{"compound": "AgCoO2 (silver cobalt oxide)", "space_group": "P6_3/mmc", "system": "H at an interstitial site", "method": "r²SCAN with HSE06 band edges", "remark": "further charges may be stable", "zero phonon line (hole capture at charge 0) [eV]": 2.08, "relaxation energy (hole capture at charge 0) [eV]": 0.50, "emission peak if radiative (hole capture at charge 0) [eV]": 1.58, "emission width at 300 K (hole capture at charge 0) [eV]": 0.38}